DFT results

r2SCAN run on rhombohedral Ba₆IrPdAu₂ in #146 finished: minimum Ba–Ir interatomic distance = 3.04 Å, minimum Ba–Pd interatomic distance = 3.24 Å, minimum Ba–Au interatomic distance = 3.29 Å
r2SCAN run on orthorhombic CoNi₂Rh in #40 finished: minimum Co–Ni interatomic distance = 2.48 Å, smallest nickel–nickel separation d_min = 2.48 Å, minimum Co–Rh interatomic distance = 2.54 Å
r2SCAN run on tetragonal Ni₈Te in #139 finished: smallest nickel–nickel separation d_min = 2.41 Å, minimum Ni–Te interatomic distance = 2.58 Å
r2SCAN run on trigonal Sc₃ZrC₂Sb₂ in #156 finished: minimum Sc–C interatomic distance = 2.31 Å, minimum Zr–C interatomic distance = 2.32 Å, minimum Zr–Sb interatomic distance = 3.03 Å, minimum Sc–Sb interatomic distance = 3.05 Å
r2SCAN+rVV10 run on NaCl-type gadolinium monobismuthide finished: minimum Gd–Bi interatomic distance = 3.17 Å
r2SCAN run on orthorhombic NiRh₂Cu in #25 finished: minimum Rh–Cu interatomic distance = 2.52 Å, minimum Ni–Rh interatomic distance = 2.54 Å
r2SCAN run on tetragonal Ru₂AlSi in #123 finished: minimum Ru–Si interatomic distance = 2.50 Å, minimum Ru–Al interatomic distance = 2.59 Å
r2SCAN run on CaYIn2 in P4/mmm finished: minimum Y–In interatomic distance = 3.26 Å, minimum Ca–In interatomic distance = 3.31 Å